Simulation summary

We ran r2SCAN on the magnesium cobalt hydride Mg<sub>2</sub>CoH<sub>6</sub> (#225) and found that its unit cell volume is 255.6 Å³ and its number of atoms in the cell is 36.
We ran r2SCAN on the holmium nickel silicide Ho<sub>2</sub>Ni<sub>3</sub>Si<sub>5</sub> (#72) and found that its unit cell volume (Z = 4) is 587.2 Å³.
When Li4CoO3(O2) (C2/m) is calculated with r2SCAN+U, the unit cell volume is 948.0 Å³ and the number of formula units Z is 12.
When calcium boride (CaB<sub>6</sub>) (#221) is calculated with PBEsol, the volume of the conventional unit cell (Z = 1) is 70.38 Å³.